DFT results

rVV10 run on titanium trichloride (#148), at 3 gigapascals finished: total magnetic moment per atom = 0.25 μB/atom
DFT-HSE06 run on TiTaRuAl₅ (#123) finished: calculated band gap = 0.00 eV
HSE06 + SOC run on ordered GeSe₀.₅S₀.₅ (#160), hole transport finished: S at carrier concentration 1e+18 cm⁻³ and T = 900 K = 37 μV K⁻¹, S at carrier concentration 1e+19 cm⁻³ and T = 900 K = 339 μV K⁻¹, S at carrier concentration 1e+20 cm⁻³ and T = 900 K = 195 μV K⁻¹, S at carrier concentration 1e+21 cm⁻³ and T = 900 K = 56 μV K⁻¹
DFT-r2SCAN run on NiRhPd₆ (#123) finished: energy above hull (E_hull) = 56 meV per atom, E_coh = 4.29 eV per atom, density = 11.53 g/cm³
r2SCAN+U run on BaMo3(BO3)4 (C2) finished: conduction-band density-of-states effective mass = 4.5 m_e, conduction-band effective DOS at room temperature = 2.4e+20 cm^-3, energy separation to the next conduction band of the same spin = 1.14 eV, hole eff. mass = 27 m_e, hole DOS mass mdh = 17 m_e, effective density of states at the valence band edge at room temperature = 1.8e+21 cm^-3
DFT-r2SCAN run on Ca₃AuO (#221), 197Au Mössbauer effect finished: quadrupole splitting ΔEQ of Au = 0.00 mm/s
r2SCAN with HSE06 band edges run on Cu₆As₄S₉ (#1), Cu interstitial finished: (+1/−1) defect level above the top of the valence band = 0.52 eV, (+1/−1) defect level below the bottom of the conduction band = 0.59 eV
DFT-r2SCAN run on HfCu₃ (#59) finished: elastic stiffness C11 = 245 GPa, elastic stiffness C12 = 96.8 GPa, elastic stiffness C13 = 115 GPa, elastic stiffness C22 = 227 GPa, elastic stiffness C23 = 140 GPa, elastic stiffness C33 = 216 GPa
DFT-r2SCAN run on NaInSiO₃ (#9) finished: total magnetic moment per atom = 0.00 μB/atom
PET-MAD-S 1.6 (machine-learned potential) run on TaAuAg (#129) finished: bulk modulus = 128 GPa
r2SCAN+rVV10 run on C₁₄H₆Cl₂CuN₂O₈ (#2) finished: average Cu Bader charge = 1.21 e, average C Bader charge = 0.32 e, average O Bader charge = -0.84 e, average N Bader charge = 0.38 e, average H Bader charge = 0.13 e, average Cl Bader charge = -0.22 e
DFT-r2SCAN run on ZnWO4 (P2/c) finished: shear modulus of elasticity = 55.3 GPa, Young's modulus E = 149 GPa, Poisson's ratio = 0.35, density = 7.91 g/cm³, inverse volume compressibility = 158 GPa, elastic anisotropy (universal index) = 0.97; vs measured: density = 7.872 g/cm³ (sanmartinite, X-ray density), bulk modulus = 145 GPa (wolframite)
r2SCAN+rVV10 run on Au₃Sn₂Sb₂(201̄) surface (#12), terminated by half a plane of Au, with AuSb beneath finished: average surface stress (fxx + fyy)/2 (positive in tension) = 0.1 N/m
r2SCAN+rVV10 run on AgMg₂GeTe₄ (#121) finished: N(EF) with SOC = 0.49 per eV per atom
PBEsol+D3(BJ) run on BaGeSb (#187) finished: cell volume per atom = 30.1 Å3/atom
DFT-r2SCAN run on NiPtIrO₆(0001) surface (#163), terminated by half a plane of Ni, with 3 O beneath finished: average surface stress (fxx + fyy)/2 (positive in tension) = -1.9 N/m
DFT-HSE06 run on 4H-SiC (P63mc), B on C's site next to interstitial C (remark: B_C–C_i(+1) has rearranged away from the named sites) finished: defect magnetic moment μ in the q = +1 state = 0 μ_B
DFT-PBEsol run on Zr₆CuAu₂ (#69) finished: shear modulus of elasticity = 45 GPa, Young's modulus E = 120 GPa
DFT-PBEsol run on Ir₃PtAl₄ (#123) finished: bulk modulus = 232 GPa
DFT-r2SCAN run on PbZrN₂ (#166), at the lattice parameters of CaZrN₂ finished: bulk modulus = 254 GPa
DFT-r2SCAN run on YNi3Ga4 (P4/mmm) finished: shear modulus of elasticity = 38.8 GPa, Young's modulus E = 105 GPa, Poisson's ratio = 0.36, density = 7.26 g/cm³, inverse volume compressibility = 121 GPa, elastic anisotropy (universal index) = 0.39
r2SCAN shifted to the HSE06 gap run on LiLaHf₂N₄ (#63) finished: calculated absorption onset energy minus bandgap = 0.75 eV, direct absorption onset at α = 10 μm⁻¹ = 2.45 eV, direct-transition absorption coefficient α(589 nm) = 5.3 per μm, maximum theoretical PV efficiency for a 0.5-micrometer-thick absorber (direct absorption only) = 13.6 %
DFT-PBEsol run on MgHg₂Zn₃Te₆ (#156), -3.6% [0001] uniaxial strain finished: cell volume per atom = 30.5 Å3/atom
DFT-HSE06 run on potassium calcium bromide(001) surface (#62), terminated by 2 Br, with Br beneath, from the bulk band edges finished: valence band maximum below the vacuum level = 7.74 eV